Simulation summary

When monoclinic SbAsS3 (#14) is calculated with r2SCAN+rVV10 (remark: the crystal is unstable), the energy given off on taking up O2 is 4.02 eV per molecule. We ran r2SCAN+rVV10 on Pb2GeS4 (P21/c) (remark: the crystal is unstable) and found that its energy given off on taking up O2 is 4.38 eV per molecule.